Calculated properties

With DFT-r2SCAN, we obtain for BiHP4O12 [P-1] a max. polar LO freq. of 3340 cm^-1.
With DFT-r2SCAN, we obtain for Sc6RhAl5 [#65] a L* (CIELAB colour) of 79, an a* value of 0.00, a b* coordinate in CIELAB colour space of 4 and a chroma (C*_ab) of 4.
With WC, we obtain for Ta [#225] a N(E) within ~0.2 eV of E_F of 1.238 states/eV per atom and a mean Fermi speed of 5.564 10⁵ m/s.
With r²SCAN+U+rVV10, we obtain for MnF4 [#64] an in-plane electron mass of 1.7 mₑ, an electron density-of-states effective mass of 4.4 mₑ, a conduction-band effective DOS at 300 K of 2.3e+20 cm⁻³, an E(next same-spin CB) − E(lowest CB) of 1.40 eV, an effective hole mass of 4.5 mₑ and an effective hole mass in the layer plane of 3.1 mₑ.
Calculations on SrCF [C2/m] with DFT-r2SCAN yield a one-dimensional r.m.s. amplitude of vibration of strontium atoms at 0 K of 0.042 angstrom, a one-dimensional r.m.s. amplitude of vibration of carbon atoms at 0 K of 0.073 angstrom and a one-dimensional r.m.s. amplitude of vibration of fluorine atoms at 0 K of 0.065 angstrom.
Calculations on Ca2MnVO6 [P21/m] with DFT-HSE06 yield an electronic contribution to the dielectric constant of 5.93, a RI of 2.44, a refractive index anisotropy (Δn) of 0.120, a below-bandgap Fresnel reflectance of 0.175 and an electronic polarisability of 16.2 Å³ per formula unit.
Calculations on Ca3Zn2Ga [#123] (-1% biaxial strain parallel to (100)) with WC yield a cell volume per atom of 23.3 Å³ per atom.
With DFT-r2SCAN, we obtain for FeNi2Rh [#119] a net magnetization of 1.36 μB/atom.
Calculations on Hg5Te4S [#160] with HSE06+D3 yield a formation energy of -0.18 eV atom⁻¹.
Calculations on Cs2BaSrSb2 [#49] (superlattice, 1/1 stacking) with WC (remark: doubtful: it includes the strain energy of another functional's geometry) yield a formation energy of -0.79 eV atom⁻¹.
With r²SCAN+rVV10 shifted to the HSE06 gap, we obtain for Cs3Ag2Br2Cl3 [#139] a refractive index for 589 nm light polarised normal to the c axis of 1.77 and a n_c(589 nm) of 1.74.
Calculations on K3Na4Si3(BF4)F18 [#44] with DFT-r2SCAN yield a NLO coefficient d_powder of 0.09 pm/V, a d_max for E(2ω) ∥ E(ω) of 0.12 pm/V and a Miller's rule coefficient Δ of 0.160 pm/V.
Calculations on a neutral strontium-on-lanthanum antisite defect (next to 1 La, 12 Rh and 3 Sr) in SrLa3Rh8 [#160] (periodic cell with 36 atoms) with DFT (LDA) yield a N(E) within ~0.4 eV of E_F of 0.883 states/eV per atom.
Calculations on Ca3ScRhO6 [#167] with DFT-r2SCAN yield a cell volume per atom of 12.1 Å³ per atom.
With DFT-PBEsol, we obtain for rock-salt ScN (uniaxially strained by +1.5% along [111]) a lowest ω_opt(Γ) (< 0 if imaginary) of 292.2 cm^-1.
Calculations on Ti12Ga5C6Te [#187] with DFT-PBEsol yield a cell volume per atom of 13.6 Å³ per atom.